Simulation summary

Within r²SCAN+rVV10, a-TiO2-Ta2O5-BaO (molar ratio 81.8:10.5:7.7) (remark: a learned potential made the glass) is found to have a specific heat capacity in the harmonic approximation at 500 K of 0.596 J g⁻¹ K⁻¹ and a specific heat capacity in the harmonic approximation at 600 K of 0.618 J g⁻¹ K⁻¹.

a-Ge46Se31Ga12As11 was studied in r²SCAN+rVV10 (remark: a learned potential made the glass), where its specific heat capacity in the harmonic approximation at 100 K equals 0.222 J g⁻¹ K⁻¹, its specific heat capacity in the harmonic approximation at 150 K equals 0.272 J g⁻¹ K⁻¹, its specific heat capacity in the harmonic approximation at 200 K equals 0.296 J g⁻¹ K⁻¹, its specific heat capacity in the harmonic approximation at 250 K equals 0.309 J g⁻¹ K⁻¹, its specific heat capacity in the harmonic approximation at 300 K equals 0.316 J g⁻¹ K⁻¹ and its specific heat capacity in the harmonic approximation at 400 K equals 0.324 J g⁻¹ K⁻¹.

Within r²SCAN+rVV10, amorphous Bi63Pb37 oxide (remark: a learned potential made the glass) is found to have a specific heat capacity in the harmonic approximation at 500 K of 0.237 J g⁻¹ K⁻¹ and a specific heat capacity in the harmonic approximation at 600 K of 0.241 J g⁻¹ K⁻¹.

Within r²SCAN+rVV10, a-Bi2O3-Nb2O5-TeO2 (molar ratio 9.5:8.9:81.7) (remark: a learned potential made the glass) is found to have a specific heat capacity in the harmonic approximation at 100 K of 0.177 J g⁻¹ K⁻¹, a specific heat capacity in the harmonic approximation at 150 K of 0.242 J g⁻¹ K⁻¹, a specific heat capacity in the harmonic approximation at 200 K of 0.290 J g⁻¹ K⁻¹, a specific heat capacity in the harmonic approximation at 250 K of 0.325 J g⁻¹ K⁻¹, a specific heat capacity in the harmonic approximation at 300 K of 0.351 J g⁻¹ K⁻¹ and a specific heat capacity in the harmonic approximation at 400 K of 0.385 J g⁻¹ K⁻¹.

a-Ge50Te26As14Se10 was studied in r²SCAN+rVV10 (remark: a learned potential made the glass), where its specific heat capacity in the harmonic approximation at 500 K equals 0.279 J g⁻¹ K⁻¹ and its specific heat capacity in the harmonic approximation at 600 K equals 0.281 J g⁻¹ K⁻¹.

Within r²SCAN+rVV10, amorphous Hf66Si34 oxide (remark: a learned potential made the glass) is found to have a specific heat capacity in the harmonic approximation at 100 K of 0.135 J g⁻¹ K⁻¹, a specific heat capacity in the harmonic approximation at 150 K of 0.201 J g⁻¹ K⁻¹, a specific heat capacity in the harmonic approximation at 200 K of 0.254 J g⁻¹ K⁻¹, a specific heat capacity in the harmonic approximation at 250 K of 0.296 J g⁻¹ K⁻¹, a specific heat capacity in the harmonic approximation at 300 K of 0.329 J g⁻¹ K⁻¹ and a specific heat capacity in the harmonic approximation at 400 K of 0.374 J g⁻¹ K⁻¹.

Within r2SCAN meta-GGA, B20Ni50Ta30 metallic glass (remark: a learned potential made the glass) is found to have a specific heat capacity in the harmonic approximation at 100 K of 0.146 J g⁻¹ K⁻¹, a specific heat capacity in the harmonic approximation at 150 K of 0.194 J g⁻¹ K⁻¹, a specific heat capacity in the harmonic approximation at 200 K of 0.223 J g⁻¹ K⁻¹, a specific heat capacity in the harmonic approximation at 250 K of 0.241 J g⁻¹ K⁻¹, a specific heat capacity in the harmonic approximation at 300 K of 0.253 J g⁻¹ K⁻¹ and a specific heat capacity in the harmonic approximation at 400 K of 0.267 J g⁻¹ K⁻¹.

a-Hf0.79Si0.21O1.8N0.14 was studied in r²SCAN+rVV10 (remark: a learned potential made the glass), where its specific heat capacity in the harmonic approximation at 500 K equals 0.358 J g⁻¹ K⁻¹ and its specific heat capacity in the harmonic approximation at 600 K equals 0.373 J g⁻¹ K⁻¹.

Within r²SCAN+rVV10, a-In2O3-ZnO-WO3-Ga2O3 (molar ratio 32.9:37.8:22.4:7) (remark: a learned potential made the glass) is found to have a specific heat capacity in the harmonic approximation at 500 K of 0.437 J g⁻¹ K⁻¹ and a specific heat capacity in the harmonic approximation at 600 K of 0.451 J g⁻¹ K⁻¹.

amorphous Ge37Sb14Te49 was studied in r²SCAN+rVV10 (remark: a learned potential made the glass), where its specific heat capacity in the harmonic approximation at 500 K equals 0.232 J g⁻¹ K⁻¹ and its specific heat capacity in the harmonic approximation at 600 K equals 0.233 J g⁻¹ K⁻¹.

a-Te65Si35 was studied in r²SCAN+rVV10 (remark: a learned potential made the glass), where its specific heat capacity in the harmonic approximation at 100 K equals 0.174 J g⁻¹ K⁻¹, its specific heat capacity in the harmonic approximation at 150 K equals 0.207 J g⁻¹ K⁻¹, its specific heat capacity in the harmonic approximation at 200 K equals 0.227 J g⁻¹ K⁻¹, its specific heat capacity in the harmonic approximation at 250 K equals 0.240 J g⁻¹ K⁻¹, its specific heat capacity in the harmonic approximation at 300 K equals 0.247 J g⁻¹ K⁻¹ and its specific heat capacity in the harmonic approximation at 400 K equals 0.256 J g⁻¹ K⁻¹.

Fe68B12Nb12Co8 metallic glass was studied in r2SCAN meta-GGA (remark: a learned potential made the glass), where its specific heat capacity in the harmonic approximation at 500 K equals 0.432 J g⁻¹ K⁻¹ and its specific heat capacity in the harmonic approximation at 600 K equals 0.438 J g⁻¹ K⁻¹.

Within r2SCAN meta-GGA, a-Fe56B16Si16P12 (remark: a learned potential made the glass) is found to have a specific heat capacity in the harmonic approximation at 500 K of 0.565 J g⁻¹ K⁻¹ and a specific heat capacity in the harmonic approximation at 600 K of 0.577 J g⁻¹ K⁻¹.

Within r²SCAN+rVV10, a-Hf0.68Zr0.17Al0.1Si0.05O0.78N0.78 (remark: a learned potential made the glass) is found to have a specific heat capacity in the harmonic approximation at 100 K of 0.119 J g⁻¹ K⁻¹, a specific heat capacity in the harmonic approximation at 150 K of 0.176 J g⁻¹ K⁻¹, a specific heat capacity in the harmonic approximation at 200 K of 0.223 J g⁻¹ K⁻¹, a specific heat capacity in the harmonic approximation at 250 K of 0.259 J g⁻¹ K⁻¹, a specific heat capacity in the harmonic approximation at 300 K of 0.286 J g⁻¹ K⁻¹ and a specific heat capacity in the harmonic approximation at 400 K of 0.321 J g⁻¹ K⁻¹.

Within r2SCAN meta-GGA, Fe61B20Hf19 metallic glass (remark: a learned potential made the glass) is found to have a specific heat capacity in the harmonic approximation at 500 K of 0.337 J g⁻¹ K⁻¹ and a specific heat capacity in the harmonic approximation at 600 K of 0.342 J g⁻¹ K⁻¹.

Within r²SCAN+rVV10, amorphous In39Zn36Sn25 oxide (remark: a learned potential made the glass) is found to have a specific heat capacity in the harmonic approximation at 100 K of 0.182 J g⁻¹ K⁻¹, a specific heat capacity in the harmonic approximation at 150 K of 0.261 J g⁻¹ K⁻¹, a specific heat capacity in the harmonic approximation at 200 K of 0.322 J g⁻¹ K⁻¹, a specific heat capacity in the harmonic approximation at 250 K of 0.366 J g⁻¹ K⁻¹, a specific heat capacity in the harmonic approximation at 300 K of 0.397 J g⁻¹ K⁻¹ and a specific heat capacity in the harmonic approximation at 400 K of 0.436 J g⁻¹ K⁻¹.

a-S36Se33Ge31 was studied in r²SCAN+rVV10 (remark: a learned potential made the glass), where its specific heat capacity in the harmonic approximation at 500 K equals 0.400 J g⁻¹ K⁻¹ and its specific heat capacity in the harmonic approximation at 600 K equals 0.404 J g⁻¹ K⁻¹.

a-C84Si9O7 (density 2.307 g/cm³) was studied in r²SCAN+rVV10 (remark: a learned potential made the glass), where its specific heat capacity in the harmonic approximation at 100 K equals 0.161 J g⁻¹ K⁻¹, its specific heat capacity in the harmonic approximation at 150 K equals 0.315 J g⁻¹ K⁻¹, its specific heat capacity in the harmonic approximation at 200 K equals 0.476 J g⁻¹ K⁻¹, its specific heat capacity in the harmonic approximation at 250 K equals 0.630 J g⁻¹ K⁻¹, its specific heat capacity in the harmonic approximation at 300 K equals 0.772 J g⁻¹ K⁻¹ and its specific heat capacity in the harmonic approximation at 400 K equals 1.01 J g⁻¹ K⁻¹.

a-Te77Ge23 was studied in r²SCAN+rVV10 (remark: a learned potential made the glass), where its specific heat capacity in the harmonic approximation at 100 K equals 0.175 J g⁻¹ K⁻¹, its specific heat capacity in the harmonic approximation at 150 K equals 0.195 J g⁻¹ K⁻¹, its specific heat capacity in the harmonic approximation at 200 K equals 0.204 J g⁻¹ K⁻¹, its specific heat capacity in the harmonic approximation at 250 K equals 0.209 J g⁻¹ K⁻¹, its specific heat capacity in the harmonic approximation at 300 K equals 0.211 J g⁻¹ K⁻¹ and its specific heat capacity in the harmonic approximation at 400 K equals 0.214 J g⁻¹ K⁻¹.

Ni67Zr33 metallic glass was studied in r2SCAN meta-GGA (remark: a learned potential made the glass; some cells are partly ordered), where its specific heat capacity in the harmonic approximation at 500 K equals 0.351 J g⁻¹ K⁻¹ and its specific heat capacity in the harmonic approximation at 600 K equals 0.354 J g⁻¹ K⁻¹.

a-GeO2-Ta2O5 (molar ratio 66.7:33.3) was studied in r²SCAN+rVV10 (remark: a learned potential made the glass), where its specific heat capacity in the harmonic approximation at 500 K equals 0.431 J g⁻¹ K⁻¹ and its specific heat capacity in the harmonic approximation at 600 K equals 0.449 J g⁻¹ K⁻¹.

Within r2SCAN meta-GGA, Co65B25Si10 metallic glass (remark: a learned potential made the glass) is found to have a specific heat capacity in the harmonic approximation at 500 K of 0.529 J g⁻¹ K⁻¹ and a specific heat capacity in the harmonic approximation at 600 K of 0.540 J g⁻¹ K⁻¹.

a-SiO2-B2O3-Al2O3 (molar ratio 75.8:17.4:6.8) was studied in r²SCAN+rVV10 (remark: a learned potential made the glass; the cells have voids), where its specific heat capacity in the harmonic approximation at 500 K equals 1.03 J g⁻¹ K⁻¹ and its specific heat capacity in the harmonic approximation at 600 K equals 1.10 J g⁻¹ K⁻¹.

a-Al2O3-HfO2-TiO2 (molar ratio 48.1:28.1:23.7) was studied in r²SCAN+rVV10 (remark: a learned potential made the glass), where its specific heat capacity in the harmonic approximation at 100 K equals 0.169 J g⁻¹ K⁻¹, its specific heat capacity in the harmonic approximation at 150 K equals 0.285 J g⁻¹ K⁻¹, its specific heat capacity in the harmonic approximation at 200 K equals 0.385 J g⁻¹ K⁻¹, its specific heat capacity in the harmonic approximation at 250 K equals 0.465 J g⁻¹ K⁻¹, its specific heat capacity in the harmonic approximation at 300 K equals 0.528 J g⁻¹ K⁻¹ and its specific heat capacity in the harmonic approximation at 400 K equals 0.612 J g⁻¹ K⁻¹.

a-Al2O3-ZrO2-HfO2 (molar ratio 40.8:49.3:9.9) was studied in r²SCAN+rVV10 (remark: a learned potential made the glass), where its specific heat capacity in the harmonic approximation at 100 K equals 0.175 J g⁻¹ K⁻¹, its specific heat capacity in the harmonic approximation at 150 K equals 0.294 J g⁻¹ K⁻¹, its specific heat capacity in the harmonic approximation at 200 K equals 0.396 J g⁻¹ K⁻¹, its specific heat capacity in the harmonic approximation at 250 K equals 0.476 J g⁻¹ K⁻¹, its specific heat capacity in the harmonic approximation at 300 K equals 0.537 J g⁻¹ K⁻¹ and its specific heat capacity in the harmonic approximation at 400 K equals 0.618 J g⁻¹ K⁻¹.

a-As49Te30Se21 was studied in r²SCAN+rVV10 (remark: a learned potential made the glass), where its specific heat capacity in the harmonic approximation at 100 K equals 0.201 J g⁻¹ K⁻¹, its specific heat capacity in the harmonic approximation at 150 K equals 0.234 J g⁻¹ K⁻¹, its specific heat capacity in the harmonic approximation at 200 K equals 0.249 J g⁻¹ K⁻¹, its specific heat capacity in the harmonic approximation at 250 K equals 0.257 J g⁻¹ K⁻¹, its specific heat capacity in the harmonic approximation at 300 K equals 0.261 J g⁻¹ K⁻¹ and its specific heat capacity in the harmonic approximation at 400 K equals 0.266 J g⁻¹ K⁻¹.

a-Ta2O5-ZrO2 (molar ratio 37:63) was studied in r²SCAN+rVV10 (remark: a learned potential made the glass), where its specific heat capacity in the harmonic approximation at 100 K equals 0.141 J g⁻¹ K⁻¹, its specific heat capacity in the harmonic approximation at 150 K equals 0.214 J g⁻¹ K⁻¹, its specific heat capacity in the harmonic approximation at 200 K equals 0.271 J g⁻¹ K⁻¹, its specific heat capacity in the harmonic approximation at 250 K equals 0.313 J g⁻¹ K⁻¹, its specific heat capacity in the harmonic approximation at 300 K equals 0.345 J g⁻¹ K⁻¹ and its specific heat capacity in the harmonic approximation at 400 K equals 0.386 J g⁻¹ K⁻¹.

amorphous As33Ag17S50 was studied in r²SCAN+rVV10 (remark: a learned potential made the glass), where its specific heat capacity in the harmonic approximation at 100 K equals 0.258 J g⁻¹ K⁻¹, its specific heat capacity in the harmonic approximation at 150 K equals 0.321 J g⁻¹ K⁻¹, its specific heat capacity in the harmonic approximation at 200 K equals 0.357 J g⁻¹ K⁻¹, its specific heat capacity in the harmonic approximation at 250 K equals 0.377 J g⁻¹ K⁻¹, its specific heat capacity in the harmonic approximation at 300 K equals 0.389 J g⁻¹ K⁻¹ and its specific heat capacity in the harmonic approximation at 400 K equals 0.403 J g⁻¹ K⁻¹.

a-C0.81H0.19 (density 3.125 g/cm³) was studied in r²SCAN+rVV10 (remark: a learned potential made the glass; the glass is under strong stress), where its specific heat capacity in the harmonic approximation at 500 K equals 1.26 J g⁻¹ K⁻¹ and its specific heat capacity in the harmonic approximation at 600 K equals 1.49 J g⁻¹ K⁻¹.

amorphous Ge43Si24Se33 was studied in r²SCAN+rVV10 (remark: a learned potential made the glass), where its specific heat capacity in the harmonic approximation at 100 K equals 0.226 J g⁻¹ K⁻¹, its specific heat capacity in the harmonic approximation at 150 K equals 0.286 J g⁻¹ K⁻¹, its specific heat capacity in the harmonic approximation at 200 K equals 0.321 J g⁻¹ K⁻¹, its specific heat capacity in the harmonic approximation at 250 K equals 0.341 J g⁻¹ K⁻¹, its specific heat capacity in the harmonic approximation at 300 K equals 0.354 J g⁻¹ K⁻¹ and its specific heat capacity in the harmonic approximation at 400 K equals 0.369 J g⁻¹ K⁻¹.

Within r²SCAN+rVV10, amorphous Zr53La47 oxide (remark: a learned potential made the glass) is found to have a specific heat capacity in the harmonic approximation at 100 K of 0.177 J g⁻¹ K⁻¹, a specific heat capacity in the harmonic approximation at 150 K of 0.260 J g⁻¹ K⁻¹, a specific heat capacity in the harmonic approximation at 200 K of 0.320 J g⁻¹ K⁻¹, a specific heat capacity in the harmonic approximation at 250 K of 0.362 J g⁻¹ K⁻¹, a specific heat capacity in the harmonic approximation at 300 K of 0.391 J g⁻¹ K⁻¹ and a specific heat capacity in the harmonic approximation at 400 K of 0.426 J g⁻¹ K⁻¹.

Within r²SCAN+rVV10, a-ZnO-GeO2 (molar ratio 74:26) (remark: a learned potential made the glass) is found to have a specific heat capacity in the harmonic approximation at 100 K of 0.237 J g⁻¹ K⁻¹, a specific heat capacity in the harmonic approximation at 150 K of 0.332 J g⁻¹ K⁻¹, a specific heat capacity in the harmonic approximation at 200 K of 0.404 J g⁻¹ K⁻¹, a specific heat capacity in the harmonic approximation at 250 K of 0.458 J g⁻¹ K⁻¹, a specific heat capacity in the harmonic approximation at 300 K of 0.498 J g⁻¹ K⁻¹ and a specific heat capacity in the harmonic approximation at 400 K of 0.549 J g⁻¹ K⁻¹.